Simulation summary

A Te monovacancy (VTe) in rhombohedral CdInSbTe in R3m, rhombohedral was studied in r2SCAN+rVV10 with HSE06 band edges (remark: further charges may be stable), where its transition level (2+/0) above Ev equals 0.24 eV and its transition level (2+/0) below Ec equals 0.57 eV.
Sc5Pt3 in P63/mcm was studied in DFT (r2SCAN), where its theoretical E_gap with SO coupling equals 0.00 eV.
Within DFT (r2SCAN), Ti3P-type Ta3Ge is found to have an electric field gradient Vzz at Ge of 4.92 ×10²¹ V/m², a ηQ(Ge) of 0.24, an unsigned quadrupole coupling constant (QCC) of Ge of 23.3 MHz and a frequency of the uppermost Ge NQR line of 3.87 MHz.
In the lab, MgSe (F-43m) shows a band gap of 4.05 eV (zinc blende, 300 K). In the lab, MgSe (cubic) shows a density of 4.2 g/cm³. Within hybrid DFT (HSE06), zinc-blende magnesium selenide is found to have a theoretical smallest direct band-gap energy Eg,dir of 3.60 eV, a theoretical E_gap with SO coupling of 3.46 eV, a mass per unit volume of 3.24 g/cc and an E_hull (compound itself excluded from the hull) of 6 meV/atom.
Within r2SCAN with HSE06 band edges, S on the O site (SO) in hexagonal In3PO4 in P63, hexagonal (site 2b at 1/3 2/3 0.19, in the growth that favours it most) (remark: further charges may be stable) is found to have a formation energy in the 0 charge state with the Fermi level at the valence band maximum of 1.16 eV, a formation energy in the -1 charge state with the Fermi level at the valence band maximum of 2.31 eV and a formation energy in the -2 charge state with the Fermi level at the valence band maximum of 3.33 eV.
rhombohedral CuIn31P31I in R3m, rhombohedral was studied in r2SCAN+rVV10, where its elastic shear modulus equals 32 GPa and its tensile modulus equals 84 GPa.
The (001) surface of Mn2As2O7 in C2/m (ending in half a plane of Mn over 2 O, from the bulk band edges) was studied in r2SCAN+U, where its E_vac − E_VBM equals 6.47 eV.
Within r2SCAN with HSE06 band edges, Mn on the Cu site (MnCu) in monoclinic CuBSeS in Cc, monoclinic (in the growth that favours it most) is found to have a formation energy in the 0 charge state with the Fermi level at the valence band maximum of 2.14 eV, a formation energy in the -1 charge state with the Fermi level at the valence band maximum of 4.71 eV, a formation energy in the -3 charge state with the Fermi level at the valence band maximum of 8.54 eV and a formation energy in the -4 charge state with the Fermi level at the valence band maximum of 11.68 eV.
Within DFT-PBEsol, HgZnSe2 in Cm is found to have a lowest zone-center optical phonon frequency (negative if imaginary) of 21.94 cm⁻¹.
Within MS0, Ta2WNi in P4/mmm is found to have a formation energy from the elements of -0.08 eV/atom.
monoclinic Ba2Ag2Te3 in C2/m, monoclinic was studied in r2SCAN+rVV10, where its me*[010] equals 0.31 m_0, its electron effective mass me* at 13° to [101] equals 0.34 m_0 and its electron effective mass me* at 2° to [10−1] equals 3.8 m_0.
Within DFT (r2SCAN), La3Co2(CN)2N in I4/mmm is found to have a C11 of 274 GPa, a C12 of 163 GPa, a C13 of 92.1 GPa, a C33 of 285 GPa, a C44 of 75.4 GPa and a C66 of 139 GPa.
C15H12N2O2S in P21 was studied in r2SCAN+rVV10, where its shortest H–N distance equals 1.02 angstrom, its shortest C–H distance equals 1.08 angstrom, its shortest C–O distance equals 1.22 angstrom, its shortest C–N distance equals 1.34 angstrom, its shortest C–C bond length equals 1.38 angstrom and its shortest C–S distance equals 1.68 angstrom.
monoclinic B2SbAs in Cm, monoclinic (Cm order with 50% unlike pairs) was studied in DFT (r2SCAN), where its volume equals 15.9 Å³ per atom.
Within r2SCAN+rVV10 with HSE06 band edges, I-42d ZnGeAs2(101) on P63mc BeO(10-10) is found to have a valence band offset ΔEv (positive if lower in BeO) of 3.98 eV and a conduction band offset ΔEc (positive if lower in BeO) of -4.59 eV.
monoclinic HfZnP in C2/c, monoclinic was studied in r2SCAN+rVV10, where its volume equals 16.7 Å³ per atom.
Within DFT (r2SCAN), rhombohedral Rb2MnIr3O12 in R-3m, rhombohedral is found to have a formation energy from the elements of -1.16 eV/atom.
Within DFT (r2SCAN), CoPSe in Pca21 is found to have an average Bader volume of Co of 10.3 Å³, an average Bader volume of P of 15.1 Å³ and an average Bader volume of Se of 18.2 Å³.
Within the study of a defect in DD-RSH-CAM (with r2SCAN's lattice and size correction), C at an interstitial site (C_i) in tetragonal ordered Ge0.25Si0.75 in P-4m2, tetragonal is found to have a donor level below the CBM (DD-RSH-CAM) of 0.60 eV and a deepest defect level from the nearest band edge (DD-RSH-CAM) of 0.29 eV.
orthorhombic YGeSbO5 in Pbca, orthorhombic was studied in DFT (r2SCAN), where its theoretical spin-orbit-corrected direct band-gap energy equals 3.73 eV.
Within r2SCAN+rVV10 with HSE06 band edges, interstitial Ti in Ba2TiS4 in P21/m is found to have a donor level (1+/0) above Ev of 2.66 eV, a donor level (1+/0) below Ec of 0.64 eV, an acceptor level (0/1−) above Ev of 3.01 eV and an acceptor level (0/1−) below Ec of 0.29 eV.
Within DFT (r2SCAN), tetragonal Mg3In6Ga2 in I4/mmm, tetragonal is found to have a Re εr at 633 nm wavelength of -19 and an ε″(633 nm) of 42.
Within hybrid DFT (HSE06), an O monovacancy (VO) in a-O-Hf (33.3 at.% Hf, balance O) (mean over sites) (remark: this method missed its lab check; a learned potential made the glass) is found to have a vertical level position in the gap measured from EV, charge change -1 to 0 of 3.99 eV, a vertical transition level (-1 → 0), depth below the conduction band minimum of 1.64 eV, a vertical level position in the gap measured from EV, charge change -2 to -1 of 4.12 eV and a vertical transition level (-2 → -1), depth below the conduction band minimum of 1.51 eV.
Within HSE06 + spin-orbit coupling, a Ga0.625In0.375As/Al0.75In0.25As heterostructure (substrate: In0.25Ga0.75As(001)) is found to have a conduction band offset ΔEc (positive if lower in Ga0.625In0.375As) of 0.721 eV, a valence band offset ΔEv (positive if lower in Al0.75In0.25As) of 0.441 eV, a theoretical bandgap of Ga0.625In0.375As of 0.770 eV and a theoretical bandgap of Al0.75In0.25As of 1.93 eV.
InGa3P3Sb in R3m was studied in DFT (r2SCAN), where its unit-cell edge length a equals 4.055 angstrom, its unit-cell parameter c equals 39.91 angstrom, its mass per unit volume equals 4.721 g/cc and its avg. NN distance rNN equals 2.424 angstrom.
trigonal PbCr2O6 in P-31m, trigonal was studied in DFT (r2SCAN), where its net magnetic moment μ equals 0.24 Bohr magnetons per atom.
monoclinic Y4NiTeSe2 in P2/m, monoclinic was studied in r2SCAN+rVV10, where its Re εr at 633 nm wavelength equals 3.3 and its ε″(633 nm) equals 7.5.
tetragonal CoZrSbO6 in P42nm, tetragonal was studied in r2SCAN+U, where its Sb 5p PDOS per atom integrated over occupied states equals 1.0, its antimony 5p band centre (filled states only, valence band top at zero) equals -4.82 eV, its O 2p PDOS per atom integrated over occupied states equals 5.0 and its oxygen 2p band centre (filled states only, valence band top at zero) equals -2.58 eV.
Within hybrid DFT (HSE06), orthorhombic CsRb2PbBr5 in Immm, orthorhombic is found to have a theoretical energy gap of 3.39 eV.
Within HSE06 + spin-orbit coupling, rhombohedral ordered Zr0.75Ti0.25S2 in R-3m, rhombohedral is found to have a Seebeck coefficient α at 900 K without doping of -2 μV/K.
triclinic RbHg2GaF8 in P-1, triclinic was studied in r2SCAN shifted to the HSE06 gap, where its refractive index at 589 nm in a direction 21° from the b axis equals 1.60, its refractive index at 589 nm nearly normal to the bc plane equals 1.60 and its refractive index n for 589 nm light polarised at 46° to the c axis equals 1.68.
Zr2SiAsSe2 in P-4m2 was studied in r2SCAN+rVV10, where its net magnetic moment μ equals 0.00 Bohr magnetons per atom.